{"formula": "sphalerite ZnTe", "case": "Ti_Zn center", "xc": "DD-RSH-CAM", "emission width at 300 K (electron capture at charge +1) [eV]": 0.28}
{"formula": "Hf2Nb3N4", "sg": "P-3m1", "xc": "vdW-DF-cx", "remark": "doubtful: it includes the strain energy of another functional's geometry", "formation energy [eV per atom]": -1.66}
{"formula": "BaRh₆Ga₁₂", "sg": "R3̄m", "xc": "r²SCAN", "interband ε2 (0.5 eV)": 57, "interband ε2 (0.75 eV)": 45, "interband ε2 (1 eV)": 33, "interband ε2 (1.25 eV)": 25, "interband ε2 (1.5 eV)": 18, "interband ε2 (2 eV)": 19}
{"formula": "Zr2IrCu", "sg": "Fm-3m", "xc": "r²SCAN", "interband ε2 (0.5 eV)": 87, "interband ε2 (0.75 eV)": 57, "interband ε2 (1 eV)": 35, "interband ε2 (1.25 eV)": 29, "interband ε2 (1.5 eV)": 22, "interband ε2 (2 eV)": 8.8}
{"formula": "BaTiO₃(112̄0) (R3m)/SiGe(110) (F4̄3m) junction", "xc": "r2SCAN+rVV10 with HSE06 band edges", "valence offset (film less substrate) [eV]": -3.47, "conduction offset (film less substrate) [eV]": -0.81}
{"formula": "WMo2N3", "sg": "P3m1", "xc": "r²SCAN", "formation energy [eV per atom]": -0.47}
{"formula": "YMnFe₄", "sg": "F4̄3m", "xc": "r²SCAN", "interband ε2 (0.5 eV)": 47, "interband ε2 (0.75 eV)": 38, "interband ε2 (1 eV)": 44, "interband ε2 (1.25 eV)": 33, "interband ε2 (1.5 eV)": 27, "interband ε2 (2 eV)": 23}
{"formula": "NaTlMgCl₆", "sg": "P3̄1c", "xc": "r2SCAN+rVV10", "calculated least direct gap with spin-orbit coupling [eV]": 2.89}
{"formula": "LiTl(BF4)2", "sg": "R-3", "xc": "r²SCAN", "distance to the next valence band [eV]": 1.28}
{"formula": "Sr8RhPdAu2", "sg": "P2/m", "xc": "r²SCAN", "states at the Fermi level per eV per atom of its element (Sr 4d)": 0.54, "states at the Fermi level per eV per atom of its element (Rh 4d)": 0.15, "states at the Fermi level per eV per atom of its element (Pd 4d)": 0.044, "states at the Fermi level per eV per atom of its element (Au 5d)": 0.022}
{"formula": "Hf₃Ag₂", "sg": "I4/mmm", "xc": "r²SCAN", "plasma frequency [eV]": 3.94, "rms Fermi velocity [×10⁵ m/s]": 3.61, "resistivity times mean free path [×10⁻¹⁶ Ω m²]": 12.2, "lowest plasma frequency [eV]": 2.97, "highest plasma frequency [eV]": 4.34, "resistivity times mean free path along best axis [×10⁻¹⁶ Ω m²]": 10.0}
{"formula": "SrAg₂GaZn", "sg": "Imm2", "xc": "r²SCAN", "volume [Å³ per atom]": 21.9}
{"formula": "Sr₄Ag₃Zn", "sg": "Pmm2", "xc": "r²SCAN", "shear modulus [GPa]": 13.3, "Young's modulus [GPa]": 34.5, "Poisson ratio": 0.30, "density [g/cm³]": 4.85, "hydrostatic bulk modulus [GPa]": 28.5, "universal anisotropy index": 0.67}
{"formula": "MnPt(001) (P4/mmm)/Cu₃NbS₄(100) (P4̄3m) interface", "xc": "r2SCAN+rVV10", "shortest distance across [Å]": 2.48, "interface dipole [eV]": -0.211}
{"formula": "ordered Ga₀.₂₅Al₀.₇₅N", "sg": "Pm", "case": "Cu_Al center", "xc": "the study of a defect (r2SCAN, against HSE06's band edges)", "defect's formation energy in mid-gap, under the growth that favours it [eV]": 3.62}
{"formula": "LaYMg₄(111) surface", "sg": "F4̄3m", "xc": "the study of a molecule's splitting in DFT (r2SCAN, on a path from the gas that only a learned potential relaxed)", "remark": "on the La side of (111)", "barrier to splitting gaseous H2 in r2SCAN [eV]": 0}
{"formula": "Sr₂Ga₂Al", "sg": "C2/m", "xc": "r²SCAN", "mean Bader basin volume (Sr) [Å³]": 21.5, "mean Bader basin volume (Ga) [Å³]": 34.6, "mean Bader basin volume (Al) [Å³]": 21.8}
{"formula": "Cd2Si2BiAs3", "sg": "C2", "xc": "AMSET without the carriers' screening of phonons (r2SCAN's bands fitted to HSE06's, with spin-orbit coupling)", "mobility of electrons at 300 K by AMSET [cm²/(V s)]": 3424, "peak power factor with electrons at 300 K by AMSET [μW/(cm K²)]": 8.0, "Seebeck coefficient with 10¹⁹ electrons per cm³ at 300 K by AMSET [μV/K]": -51, "peak figure of merit with electrons at 300 K for an assumed lattice": 0.21, "mobility of electrons at 300 K by AMSET along the second-best axis [cm²/(V s)]": 3442, "rate at which polar phonons scatter electrons in the pure crystal at 300 K [per ps]": 7.5}
{"formula": "Ag2HgSiSe4", "sg": "I-42m", "case": "interstitial Co", "xc": "the study of a defect in HSE06 (with r2SCAN+rVV10's lattice and size correction)", "defect's deepest level by HSE06, from the nearer band edge [eV]": 0.25}
{"formula": "Ti₄ZnInN₂", "sg": "P6̄m2", "xc": "r²SCAN", "volume [Å³ per atom]": 13.7}
{"formula": "FeNi₁₄Ir", "sg": "Amm2", "xc": "r²SCAN", "magnetic moment [μB per atom]": 0.87}
{"formula": "Th₂CmO₆", "sg": "P3̄m1", "xc": "r²SCAN", "sunlight absorbed by an opaque piece [%]": 84, "daylight through a 10 nm film [%]": 84, "width of hyperbolic range [eV]": 0.27, "mean interband ε2 from 800 to 2500 nm": 0.79}
{"formula": "C₂₂H₂₄N₆O₁₂Zn₂", "sg": "P1̄", "xc": "HSE06", "calculated least direct gap [eV]": 4.96, "calculated band gap with spin-orbit coupling [eV]": 4.96}
{"formula": "Fr₃RbF₄", "sg": "Cmmm", "xc": "r2SCAN shifted to the HSE06 gap", "onset of direct absorption at 1 per μm [eV]": 6.82, "calculated onset above band gap [eV]": 0.54, "onset of direct absorption at 10 per μm [eV]": 7.88, "direct absorption at 589 nm [per μm]": 0.00, "efficiency of an ideal solar cell 0.5 μm thick by direct absorption [%]": 0.0}